DFT results

## Ga4SbSi3P3N12 (space group P-43n)
first-order quasi-harmonic phonons in HSE06 (with r2SCAN's k-mesh correction) results
highest thermal expansion in any direction at 300 K by HSE06: 2.0 10⁻⁶/K
size of the thermal expansion along the axis that changes most at 300 K by HSE06: 2 10⁻⁶/K